First-principles data

compound, symmetry, theory, unit cell volume [Å³], number of formula units Z
Cu2SiSe3, Imm2, r2SCAN+rVV10, 245.2, 2